PET-OMat-S (machine-learned potential) gives Na5AgAs2 (space group C2/m) a unit cell volume of 390.0 Å³ and a number of formula units Z of 2.

r²SCAN+rVV10 predicts that C5H8NO3PS (space group P21/c) has a unit cell volume of 758.5 Å³, a number of atoms in the cell of 76 and a volume per atom of 9.980 Å³.

PBEsol gives Zr3Ti3Mn2CoPd3 (space group Cmm2) (remark: doubtful: it relaxed to a cell whose proportions differ from the given one's by over 8%) a unit cell volume (24 atoms) of 365.6 Å³.

SG4 gives NiAl2 (space group P-3m1) a unit cell volume (3 atoms) of 40.54 Å³ and a volume per atom of 13.51 Å³.

optB88-vdW gives TlCdInCl6 (space group P312) (remark: doubtful: it relaxed to a cell whose proportions differ from the given one's by over 8%) a unit cell volume (9 atoms) of 265.9 Å³ and a volume per atom of 29.54 Å³.

vdW-DF3-opt2 predicts that tetragonal TlS (space group I4/mcm) has a unit cell volume (Z = 8) of 415.8 Å³.

r²SCAN+SOC gives MoPt3 (space group I4/mmm) a unit cell volume (8 atoms) of 121.1 Å³.

revPBE gives C15 YNi2 a unit cell volume of 371.8 Å³ and a number of formula units Z of 8.

r²SCAN-L gives HfPt8 (space group I4/mmm) a unit cell volume of 287.9 Å³ and a number of formula units Z of 2.

PBEsol gives hexagonal tantalum diboride a unit cell volume (Z = 1) of 27.15 Å³ and a volume per atom of 9.051 Å³.

OFR2 predicts that demicheleite-(Br) (BiSBr) (space group Pnma) has a unit cell volume (Z = 4) of 327.8 Å³.

PBEsol predicts that AgCuAl2 (space group Cm) has a unit cell volume of 117.9 Å³ and a number of formula units Z of 2.

r2SCAN predicts that VW11Pb (space group I4/mmm) has a unit cell volume of 870.0 Å³ and a number of formula units Z of 4.

r²SCAN+D3(BJ) gives TiSn2S2Se4 (space group C2/m) a unit cell volume of 432.6 Å³ and a number of formula units Z of 2.

PBEsol gives ScInAl2N4 (space group P3m1) a unit cell volume of 100.9 Å³ and a number of formula units Z of 1.

r2SCAN predicts that Fe3Co5 (space group P4/mmm) has a unit cell volume (8 atoms) of 90.40 Å³.